Calculated properties

* IrPS (space group Pca21): r²SCAN shifted to the HSE06 gap refractive index at 589 nm (along a) 3.71, refractive index at 589 nm (along b) 3.73, refractive index at 589 nm (along c) 3.71
* CaAl2O(BO3)2 (space group R32): r²SCAN shifted to the HSE06 gap refractive index at 589 nm (across c) 1.56, refractive index at 589 nm (along c) 1.51
* SrFePuN3 (space group P21/m): r²SCAN shifted to the HSE06 gap refractive index at 589 nm (at 39° from a) 2.53, refractive index at 589 nm (along b) 4.03, refractive index at 589 nm (at 50° from c) 4.66
* C18H17FO4 (space group P-1): r²SCAN+rVV10 shifted to the HSE06 gap refractive index at 589 nm (at 48° from b) 1.58, refractive index at 589 nm (at 30° from a) 1.96, refractive index at 589 nm (at 42° from c) 2.78